First-principles data

Task: estimate the r²SCAN result for Cu1 Li1 O4 Sn1 (#12).
Answer: effective hole mass along a direction tilted 22° from the normal to the a–b plane 1.4 m_e, hole mass along the b-axis 3.9 m_e and m*h (3° off [10−1]) 15 m_e

Q: What does r2SCAN+rVV10 give for F5 O1 Os1 (#33)?
A: The hole effective mass along the c axis is 21 m_e.